{"formula": "monoclinic Bi2KRbS4", "sg": "C2", "xc": "r2SCAN+rVV10", "computed smallest direct gap including spin–orbit coupling (SOC) [eV]": 1.46}
{"formula": "rhombohedral GaHf2N", "sg": "R3m", "xc": "PBEsol", "frequency of the lowest Γ-point optical mode (negative values denote imaginary frequencies) [cm⁻¹]": 105.3, "phonon resistivity ρ_ph perpendicular to c at T = 300 K [uOhm cm]": 18.35, "ρ_c (phonon-limited, 300 K) [uOhm cm]": 35.21, "EPC constant λ": 0.343, "electron MFP at 300 K [nm]": 7.670}
{"formula": "tetragonal CaGe2PdPt", "sg": "I-4m2", "case": "lattice parameters set to CaCoPdGe2 values", "xc": "HSE06", "compression modulus [GPa]": 115}
{"formula": "tetragonal BaBi2Zn", "sg": "I4/mmm", "xc": "HSE06 + spin-orbit coupling", "intrinsic a-axis conductivity normalised by the relaxation time τ at 300 K [×10¹⁸ per Ω m s]": 110, "intrinsic a-axis conductivity normalised by the relaxation time τ at 600 K [×10¹⁸ per Ω m s]": 140, "intrinsic a-axis conductivity normalised by the relaxation time τ at 900 K [×10¹⁸ per Ω m s]": 170, "intrinsic c-axis conductivity per unit relaxation time (σ_c/τ) at T = 300 K [×10¹⁸ per Ω m s]": 11, "intrinsic c-axis conductivity per unit relaxation time (σ_c/τ) at T = 600 K [×10¹⁸ per Ω m s]": 11, "intrinsic c-axis conductivity per unit relaxation time (σ_c/τ) at T = 900 K [×10¹⁸ per Ω m s]": 11}
{"formula": "glassy O66.67Sn33.33", "case": "O_i defect, site-averaged, electron reservoir at the VBM and atomic reservoir of O2 molecules", "xc": "r2SCAN", "remark": "the same calculation in HSE06 failed its lab check; a learned potential made the glass", "formation energy in charge state +1 [eV]": 0.39, "formation energy in charge state 0 [eV]": 0.97, "formation energy in charge state -1 [eV]": 2.24, "formation energy in charge state -2 [eV]": 2.99}
{"formula": "monoclinic C16H16Cl2O2Sn", "sg": "Cc", "xc": "r2SCAN+rVV10", "electron effective mass at 10° from the a axis [m0]": 44, "electron mass parallel to the b-axis [m0]": 46}
{"formula": "monoclinic Al2AuMg4Pt3", "sg": "C2", "xc": "PBEsol", "electronic density of states near the Fermi level (within about 0.4 eV) [states/eV per atom]": 0.314, "VRH shear modulus G [GPa]": 47.41, "polycrystalline Young's modulus (Hill) [GPa]": 123.7, "highest Gamma-point phonon wavenumber of the calculated cell [cm⁻¹]": 420.2, "Voigt-Reuss-Hill Poisson ratio ν_VRH": 0.304, "speed of sound (longitudinal, polycrystalline) [km/s]": 4.364}
{"formula": "monoclinic LiP", "sg": "P21/c", "case": "at T = 300 K", "xc": "r2SCAN", "median heat-carrier speed in the most thermally conductive direction [km/s]": 2.7, "κ-weighted median phonon lifetime for transport along the most conductive direction [ps]": 2.5}